Calculations on Mg3Mo2O8(OH)2 in P21/c with DFT (r2SCAN) yield a mean atomic volume of 12.3 Å3/atom.

With DFT (r2SCAN), we obtain for Rh5In2As in Pbam a nearest-neighbour Rh–As distance of 2.46 Å and a nearest-neighbour Rh–In distance of 2.66 Å.

With DFT (r2SCAN), we obtain for Zr5C3N2 in R-3m a plasma frequency of 5.6 eV, a square root of the mean-square Fermi velocity of 0.88 ×10⁶ m/s, a spin-summed Fermi-level DOS of 0.20 per eV per atom, an EPC constant λ of 0.39, a λ_tr of 0.47 and a λ_tr-weighted median phonon energy of 35 meV.

Calculations on MgTiSe3 in R-3 with DFT (PBEsol) yield a lowest ω_opt(Γ) (< 0 if imaginary) of 64.04 cm⁻¹.

Calculations on RbScHf2Se6 in P-31m with DFT (r2SCAN) yield a G-modulus of 14 GPa and a Young's modulus E of 35 GPa.

With r2SCAN+U, we obtain for K2NaMoF6 in Fm-3m a magnetic moment at the Mo site of 1.72 μ_B and a magnetic moment at the F site of 0.04 μ_B.

Calculations on Rb5CuP2 in R-3m with r2SCAN+rVV10 yield an electron effective mass m* of 0.26 m_e.

With DFT (r2SCAN), we obtain for MgNi2In in P63/mmc a spectral width of the indefinite-permittivity range of 0.00 eV and an average interband ε₂ between 800 and 2500 nm of 20.

With hybrid DFT (HSE06), we obtain for alpha-Zr(SO4)2 a calculated E_g of 5.49 eV.

Calculations on Cs3Ta(O2)4 in I-42m with DFT (r2SCAN) (remark: signs depend on the cell's orientation) yield a Pockels coefficient r63 of 1.56 pm/V and a Pockels coefficient r41 of 0.60 pm/V.

Calculations on the (100) surface of DyPtSb in F-43m (ending in half a plane of Pt over DySb, from the bulk band edges) with hybrid DFT (HSE06) (remark: 4f levels left out) yield an E_vac − E_CBM of 3.17 eV.

Calculations on CaAg2Ga3 in P6/mmm (at the lattice parameters of CaPd2Ga3) with DFT (r2SCAN) yield a mean nearest-neighbour (NN) spacing of 2.703 Å and a mean distance d_avg of the 6 nearest atoms from the Ag site of 2.621 Å.

With DFT (r2SCAN), we obtain for Hf4Fe3Ni in Pmmm a mean Bader atomic volume of hafnium of 14.0 Å3, a mean Bader atomic volume of iron of 17.2 Å3 and a mean Bader atomic volume of nickel of 17.4 Å3.

With DFT (PBEsol), we obtain for Cu2HgSiS3Se in Cm an electron effective mass m* of 0.10 m_e.

With DFT (r2SCAN), we obtain for YNb2Ru5B2 in Cmmm (remark: metallic, and in good metals electrons carry most of the heat) a B/G of 1.96, a longitudinal sound velocity v_L of 6.54 km/s, a shear sound velocity of 3.61 km/s, a v_m of 4.02 km/s, a characteristic Debye temperature Θ of 498 K and a minimum lattice thermal conductivity of 1.3 W/(m K).

With DFT (r2SCAN), we obtain for Ag2CuTaTe4 in P-42m (temperature: 300) a lattice thermal conductivity along the c axis at 300 K (BTE, r2SCAN) of 3.19 W/(m K).